First-principles data

| Formula | Symmetry | Theory | Remark | Result | observed |
|---|---|---|---|---|---|
| Mg5SiP2 | No. 166 | r2SCAN+rVV10 | - | density 2.20 g/cm³; energy above competing phases 48 meV/atom; cohesive energy 3.16 eV/atom | - |
| yttrium niobium palladium selenide YNbPd2Se5 | No. 25 | r2SCAN+rVV10 | - | density 6.52 g/cm³; energy above competing phases 104 meV/atom; cohesive energy 4.71 eV/atom; states at Fermi level 0.15 per eV per atom | - |
| amorphous 60Al2O3·40TeO2 | - | r2SCAN+rVV10 | a learned potential made the glass | density 4.014 g/cm³; Young's modulus 108.864 GPa; mean coordination of the cations 4.406; mean bond length 1.840 Å; formation energy -2.598 eV/atom | - |
| Hg4Cd2Se3S3 | No. 1 | r²SCAN | - | density 6.840 g/cm³; mean distance to the nearest neighbour 2.581 Å; lattice constant a 6.976 Å; lattice constant b 7.390 Å; lattice constant c 7.392 Å; mean distance from S to its 4 nearest neighbours 2.563 Å | - |
| intermetallic RhCuAl2 | No. 67 | r²SCAN | - | density 6.94 g/cm³; energy above competing phases -39 meV/atom; cohesive energy 4.88 eV/atom; states at Fermi level 0.08 per eV per atom | - |
| Hf15AcLaSr15O48 | No. 1 | r2SCAN0 | - | density 7.74 g/cm³; energy above competing phases 23 meV/atom | - |
| Cu3Ta2O8 | P-1 | r²SCAN | - | density 7.53 g/cm³; energy above competing phases 39 meV/atom; cohesive energy 5.85 eV/atom | - |
| Ga2Na2GeS6 | No. 43 | r²SCAN | - | density 2.86 g/cm³; energy above competing phases -28 meV/atom; cohesive energy 3.64 eV/atom | density 2.944 g/cm³ (orthorhombic, from X-ray cell) |
| ordered PbTe0.5Se0.5 | No. 166 | r2SCAN+rVV10 | - | density 8.20 g/cm³; energy above competing phases 8 meV/atom; cohesive energy 3.42 eV/atom | - |
| amorphous 38.5Al2O3·46.2SiO2·15.4Y2O3 | - | r2SCAN+rVV10 | a learned potential made the glass | density 3.28 g/cm³ | - |
| Mg3Fe3As4O16 | No. 14 | r2SCAN+U | - | density 4.08 g/cm³; energy above competing phases 51 meV/atom | - |
| ZnAg2GeTe4 | No. 82 | r²SCAN | - | density 5.88 g/cm³; energy above competing phases -11 meV/atom; cohesive energy 2.74 eV/atom | - |
| actinium iron aluminum oxide Ac2FeAlO6 | No. 125 | r2SCAN+U | - | density 8.68 g/cm³; energy above competing phases 7 meV/atom | - |
| KMoO(PO4)Cl | P4/nmm | r2SCAN+U | - | density 3.05 g/cm³; energy above competing phases -5 meV/atom | - |
| intermetallic RuPt3Al4 | No. 123 | r²SCAN | - | density 11.76 g/cm³; mean distance to the nearest neighbour 2.625 Å; lattice constant a 4.106 Å; lattice constant c 6.655 Å; mean distance from the Pt site to its 8 nearest neighbours 2.655 Å | - |
| amorphous Ag25Te66Se9 | - | r2SCAN+rVV10 | a learned potential made the glass | density 6.64 g/cm³ | - |